Simulation summary

Within PBEsol, ordered Mg₀.₅Zn₀.₅Te in P4̄m2 (temperature: 300) is found to have a κ_L in the highest-conductivity direction (BTE, PBEsol, 300 K) of 10.34 W/m·K, an orientation-averaged κ_ph at room temperature with all elements monoisotopic, from PBEsol Boltzmann transport of 9.97 W/m·K, a relative contribution of four-phonon processes to the scattering of heat-carrying modes at room temperature, from the Boltzmann transport equation with the PBEsol functional of 24.3 %, a thermal-conductivity-weighted median phonon mean free path Λ_50 at room temperature (Boltzmann transport, PBEsol) of 210.8 nm, an a-axis lattice thermal conductivity at room temperature (BTE, PBEsol) of 10.34 W/m·K and a b-axis lattice thermal conductivity κ_lat at room temperature (PBEsol, phonon BTE) of 10.34 W/m·K.

clinoenstatite-type magnesium metagermanate (temperature: 300) was studied in PBEsol, where its κ_L in the highest-conductivity direction (BTE, PBEsol, 300 K) equals 15.88 W/m·K, its orientation-averaged κ_ph at room temperature with all elements monoisotopic, from PBEsol Boltzmann transport equals 11.49 W/m·K, its relative contribution of four-phonon processes to the scattering of heat-carrying modes at room temperature, from the Boltzmann transport equation with the PBEsol functional equals 3.9 %, its thermal-conductivity-weighted median phonon mean free path Λ_50 at room temperature (Boltzmann transport, PBEsol) equals 68.4 nm, its a-axis lattice thermal conductivity at room temperature (BTE, PBEsol) equals 9.50 W/m·K and its b-axis lattice thermal conductivity κ_lat at room temperature (PBEsol, phonon BTE) equals 8.70 W/m·K.